{"compound": "MgZrNi4", "space_group": "F-43m", "method": "r2SCAN", "unit cell volume (Z = 4) [Å³]": 314.8}